HISS+SOC predicts that tetragonal CuZnTeF (P4/nmm) has a calculated band gap of 0.00 eV. r²SCAN+rVV10 predicts that monoclinic lead dioxide (PbO2) (P21/m) has an incompressibility of 27 GPa. Experiment gives PbO2 (III) a bulk modulus of 223 GPa. DFT-r2SCAN predicts that rhombohedral TcSrF6 (R-3m) has an average partial charge on strontium by Bader partitioning of 1.79 e, an average partial charge on technetium by Bader partitioning of 2.41 e and an average partial charge on fluorine by Bader partitioning of -0.70 e. PET-MAD-S 1.6 (machine-learned potential) gives monoclinic Ca4Sr2TeS5 (C2) a Debye temperature derived from elastic moduli of 361.0 K. DFT-r2SCAN gives batisite (Ti2BaNa2Si4O14) (Ima2) an electron m* (∥ a) of 8.2 mₑ and an electron m* (∥ b) of 25 mₑ. r²SCAN+rVV10 shifted to the HSE06 gap predicts that monoclinic C2H4N8O2Zn (C2/c) has a zero-frequency electronic refractive index of 1.75, a high-frequency dielectric constant ε_∞ of 3.07, a real refractive index (589 nm) of 1.78, a long-wavelength Δn of 0.386, a birefringence at a wavelength of 589 nm of 0.416 and an Abbe number of 36. r²SCAN with HSE06 band edges predicts that Co incorporated on the Ti sublattice in triclinic TiCa4N4 (P-1) (in the growth environment that most promotes this defect) has an E_f(q = +3, E_F = E_VBM) of -0.02 eV, an E_f(q = +2, E_F = E_VBM) of -0.05 eV, an E_f(q = +1, E_F = E_VBM) of 0.35 eV, an E_f(q = 0, E_F = E_VBM) of 1.42 eV, an E_f(q = -1, E_F = E_VBM) of 3.13 eV and an E_f(q = -2, E_F = E_VBM) of 5.51 eV. DFT-r2SCAN predicts that the (10-12) facet of C40 niobium disilicide has an E_surf of 2.25 J m⁻².